formula & space group & system & functional & remark & result & lab value \\
\hline
Ti2TaFe & P4/mmm & - & r2SCAN+rVV10 & - & formation energy -0.1 eV/atom & - \\
rhombohedral PdCoO2(0001)/orthorhombic SnWO4(010) junction & - & - & r2SCAN+rVV10 & - & shortest distance across 2.10 Å; interface dipole 3.80 eV & - \\
La3Ru8P8 & No. 123 & - & DFT-r2SCAN & - & interband ε2 (3 eV) 12; interband ε2 (5 eV) 8.7 & - \\
Y5Pt2 & No. 15 & - & DFT-r2SCAN & - & elastic constant (C46) -0.9 GPa & - \\
cristobalite-type BAsO4 & - & oxygen-site carbon (CO) & r2SCAN with HSE06 band edges & further charges may be stable & zero phonon line (electron capture at charge +1) 4.29 eV; relaxation energy (electron capture at charge +1) 1.48 eV; mean phonon energy (electron capture at charge +1) 68 meV; emission peak if radiative (electron capture at charge +1) 2.81 eV; emission width at 300 K (electron capture at charge +1) 0.80 eV & - \\
AgZr2(PO4)3 & R-3c & holes & r2SCAN+SOC & The holes are so heavy that they may hop rather than move in bands, which the calculation assumes & Seebeck coefficient at 600 K (doping 1e+18 per cm³) 775 μV/K; Seebeck coefficient at 600 K (doping 1e+19 per cm³) 577 μV/K; Seebeck coefficient at 600 K (doping 1e+20 per cm³) 379 μV/K; Seebeck coefficient at 600 K (doping 1e+21 per cm³) 184 μV/K & - \\
Sr-åkermanite (Sr2MgSi2O7) & P-421m & (001) surface, ending in 2 Sr over 2 O & DFT-r2SCAN & - & filled surface states above valence top 0.15 eV; tensile surface stress averaged over directions -1.3 N/m & - \\
Mn2WGe & No. 139 & - & DFT-r2SCAN & - & computed band gap with spin-orbit coupling 0.00 eV & - \\
WCo2Ni & No. 123 & nickel-site iron (FeNi), 1 out of 8 & rev-vdW-DF2 & doubtful: the average over energy may be far from the value at the Fermi level itself, and can even change the other way & density of states within about 0.4 eV of the Fermi level 0.774 states/eV per atom & - \\
a-(ZrO2)0.678(Ta2O5)0.13(GeO2)0.192 & - & - & r2SCAN+rVV10 & a learned potential made the glass & density 5.91 g/cm³ & - \\
YCr6P4 & No. 187 & - & DFT-r2SCAN & - & electrons per atom (filled shells, Y 4d) 2.2; electrons per atom (filled shells, Cr 3d) 5.1; band centre from the Fermi level (filled shells, Cr 3d) -2.41 eV; electrons per atom (filled shells, P 3p) 3.8; band centre from the Fermi level (filled shells, P 3p) -4.55 eV & - \\
TiW3Fe8 & P3m1 & - & DFT-r2SCAN & - & mean Bader basin volume (Ti) 9.8 Å³; mean Bader basin volume (W) 17.1 Å³; mean Bader basin volume (Fe) 11.8 Å³ & - \\
BiCuSCl2 & No. 63 & - & DFT-r2SCAN & - & mean Bader basin volume (Bi) 21.6 Å³; mean Bader basin volume (Cu) 13.8 Å³; mean Bader basin volume (S) 24.4 Å³; mean Bader basin volume (Cl) 25.0 Å³ & - \\
Li2In2SiS6 & No. 9 & r²SCAN-relaxed geometry & DD-RSH-CAM with spin-orbit coupling & - & computed least direct gap 4.03 eV & band gap 3.61 eV \\
CuAl3As2Se2 & No. 115 & in the CuAl3As2Te2 lattice & DFT-PBEsol & - & computed band gap 0.3 eV & - \\
CaAg4P2 & No. 65 & at 10 gigapascals & DFT-r2SCAN & - & lowest optical phonon at the zone centre (negative if imaginary) 84.38 cm⁻¹ & - \\
beta-Ca2SiO4 & - & 300 K & DFT-r2SCAN & - & frequency below which heat is carried (50%) 81 cm-1; frequency below which heat is carried (90%) 256 cm-1 & - \\
Cu7Si & No. 225 & - & DFT-r2SCAN & - & electron phonon coupling lambda 0.20; three lowest branches share of lambda 19 %; superconducting temperature 0.00 K; superconducting temperature anisotropic 0.00 K; Sommerfeld coefficient with phonon enhancement 4.9 mJ/(K² mol of formula units); states of both spins at Fermi level 0.21 per eV per atom & - \\
Ta6MnFe & No. 139 & - & DFT-r2SCAN & - & states at the Fermi level per eV per atom of its element (Ta 5d) 0.48; states at the Fermi level per eV per atom of its element (Mn 3d) 0.36; states at the Fermi level per eV per atom of its element (Fe 3d) 0.32 & - \\
Au3Sn2Bi2 & C2/m & - & r2SCAN+rVV10 & - & resistivity times mean free path along worst axis 20.7 ×10⁻¹⁶ Ω m² & - \\
Hf2ON2 & No. 1 & - & DFT-r2SCAN & - & elastic constant (C11) 373 GPa; elastic constant (C12) 148 GPa; elastic constant (C13) 153 GPa; elastic constant (C22) 374 GPa; elastic constant (C23) 156 GPa; elastic constant (C33) 366 GPa & - \\
La4AgGa12 & No. 229 & - & DFT-r2SCAN & - & reflectance (450 nm) 64 %; reflectance (550 nm) 69 %; reflectance (633 nm) 65 %; reflectance (650 nm) 65 % & - \\
Sr5P8 & C2/m & - & Boltzmann equation in r2SCAN & - & share of the lattice thermal conductivity that is tunnelling between modes at 600 K by the Boltzmann equation in r2SCAN 15.91 %; ratio of the best direction's lattice thermal conductivity to the worst's at 600 K by the Boltzmann equation in r2SCAN 1.08; lattice thermal conductivity in its worst direction at 600 K by the Boltzmann equation in r2SCAN 1.15 W/(m K); mean width of the phonons, as a share of their frequency, at 600 K by the Boltzmann equation in r2SCAN 4.14 %; mean lattice thermal conductivity in r2SCAN at 600 K 1.2 W/(m K) & - \\
Y3Si4 & No. 63 & - & DFT-r2SCAN & - & states at the Fermi level per eV per atom of its element (Y 4d) 0.40; states at the Fermi level per eV per atom of its element (Si 3p) 0.15 & - \\
Bi2OS2 & No. 129 & one oxygen and one sulfur atom with their lattice sites swapped, charge: 0 & r2SCAN+rVV10 & - & energy to exchange two nearby atoms 2.01 eV & - \\
GdIrSi & No. 62 & - & DFT-r2SCAN & - & field gradient Vzz (Gd) 6.88 ×10²¹ V/m²; field gradient's asymmetry (Gd) 0.89; quadrupole coupling size (Gd) 211 MHz; highest NQR line (Gd) 119 MHz; field gradient Vzz (Si) 1.93 ×10²¹ V/m²; field gradient's asymmetry (Si) 0.47 & - \\
Y6UO12 & R-3 & holes & HSE06+SOC & The holes are so heavy that they may hop rather than move in bands, which the calculation assumes & Seebeck coefficient at 900 K (doping 1e+18 per cm³) 856 μV/K; Seebeck coefficient at 900 K (doping 1e+19 per cm³) 658 μV/K; Seebeck coefficient at 900 K (doping 1e+20 per cm³) 459 μV/K; Seebeck coefficient at 900 K (doping 1e+21 per cm³) 260 μV/K & - \\
wurtzite-stannite Cu2MgSiS4 & - & - & DFT-r2SCAN & - & rms displacement along one axis (Cu, 0 K) 5.3 pm; rms displacement along one axis (Cu, 300 K) 12.2 pm & - \\
ScTa2Ru & No. 71 & - & DFT-r2SCAN & - & colour CIELAB (L*) 80; colour CIELAB (a*) -1; colour CIELAB (b*) 0.00; colour CIELAB (C*) 1 & - \\
(O2)Sb(Cl2)F6 & No. 2 & - & DFT-HSE06 & - & sizes of the largest moments within atomic spheres (O) 0.39 μB; sizes of the largest moments within atomic spheres (Cl) 0.13 μB & - \\
CdCl2-type CdBr2 & - & holes & r2SCAN+SOC & - & Seebeck coefficient at 900 K (doping 1e+18 per cm³) 853 μV/K; Seebeck coefficient at 900 K (doping 1e+19 per cm³) 655 μV/K; Seebeck coefficient at 900 K (doping 1e+20 per cm³) 457 μV/K; Seebeck coefficient at 900 K (doping 1e+21 per cm³) 259 μV/K & - \\
(10-10)-oriented Sc3NiAl3Si2 surface & No. 189 & film thickness 22.7 Å & HISS & - & computed band gap 0.0 eV & - \\